Calculated properties

At the HSE06 level, MgSeO3 (Pnma) shows a formation energy of -1.66 eV/atom. Experimentally, MgSeO3 (amorphous) has a formation enthalpy of -892.22 kJ/mol (298 K).
According to r2SCAN, CuZnCr4Se8 (F-43m) has a volume of 20.4 Å³/atom.
At the r2SCAN+rVV10 level, triclinic PoRbS<sub>3</sub> (P-1, triclinic) shows a mean electron effective mass of 0.55 m_e.
At the r2SCAN+D3(BJ) level, C2H6Se6 (P21/c) shows a calculated smallest direct gap of 0.641 eV.
According to r2SCAN + spin-orbit coupling, electrons in In2SiF6 (Fmmm) has a Seebeck coefficient at 600 K (doping 1e+18 per cm³) of -618 μV/K, a Seebeck coefficient at 600 K (doping 1e+19 per cm³) of -420 μV/K, a Seebeck coefficient at 600 K (doping 1e+20 per cm³) of -230 μV/K and a Seebeck coefficient at 600 K (doping 1e+21 per cm³) of -81 μV/K.
According to r2SCAN, orthorhombic PdTi<sub>5</sub>Zn<sub>4</sub> (Pmmm, orthorhombic) has a formation energy of -0.32 eV/atom.
At the r2SCAN+rVV10 level, an iron monoboride (110)/manganese(II) oxide (100) junction (remark: this method failed a lab check: work of separation) shows a work of separation of 1.60 J/m².
According to r2SCAN+rVV10, monoclinic Br<sub>8</sub>Pb<sub>2</sub>Pt (C2/m, monoclinic) has a distance to the next valence band of 0.34 eV.